DFT results

crystal	symmetry	case	theory	remark	result
La<sub>3</sub>NiPt	P2<sub>1</sub>/m	-	r²SCAN	-	density of states at the Fermi energy 0.76 per eV per atom
B2 RhAl	Pm-3m	-	PET-OMat-S (machine-learned potential)	without LO-TO splitting	highest phonon wavenumber at q = 0 (without LO–TO splitting) 273 cm-1
In2GaI8	C2/m	-	r²SCAN+rVV10	-	distance to the convex hull 86 meV per atom; crystal binding energy relative to isolated atoms 2.31 eV per atom; crystal density 4.85 g/cc; formation energy per atom including spin-orbit coupling -0.493 eV per atom
Pu3NaS4	Cmmm	-	r²SCAN	-	density of states at the Fermi level with spin-orbit coupling 0.73 per eV per atom
CsRbGa<sub>2</sub>I<sub>8</sub>	R-3	-	r²SCAN+rVV10	-	ΔE<sub>f</sub> -1.00 eV per atom
potassium indium pyrophosphate	P2<sub>1</sub>/c	-	r²SCAN	-	specific heat at constant volume at 298 K 0.561 J g⁻¹ K⁻¹
K2PbCr2O8	R-3m	electrons	r²SCAN + SOC	-	thermoelectric power at 300 K and a carrier density of 1e+18 cm⁻³ -614 μV K⁻¹; thermoelectric power at 300 K and a carrier density of 1e+19 cm⁻³ -415 μV K⁻¹; thermoelectric power at 300 K and a carrier density of 1e+20 cm⁻³ -218 μV K⁻¹; thermoelectric power at 300 K and a carrier density of 1e+21 cm⁻³ -48 μV K⁻¹
Sc<sub>2</sub>MgB<sub>6</sub>	R-3m	-	r²SCAN	-	average volume per atom 9.9 Å³/atom
W2CrSe4Te2	P3m1	-3.6% uniaxial strain along [0001], other dimensions held	LDA	not the ground state; doubtful	calculated band gap E<sub>g</sub> 0.61 eV
Sr<sub>3</sub>Zn<sub>2</sub>In	P4/mmm	-	r²SCAN	-	shear modulus 19.1 GPa; Young's modulus 47.0 GPa; lateral contraction ratio ν 0.23; crystal density 4.58 g/cc; K 29.1 GPa; elastic anisotropy (universal index) 0.62
Hf6FeZn2	P-62m	-	r²SCAN	-	Fe-site V<sub>zz</sub> 7.00 ×10²¹ V/m²; iron electric field gradient (EFG) asymmetry parameter 0.01; Zn-site V<sub>zz</sub> 6.93 ×10²¹ V/m²; zinc electric field gradient (EFG) asymmetry parameter 0.03; abs(C<sub>Q</sub>) for Zn 20.5 MHz; highest Zn NQR frequency 6.13 MHz
Tl2HgF4	Cmmm	-	r²SCAN	-	electron effective mass 0.62 m_0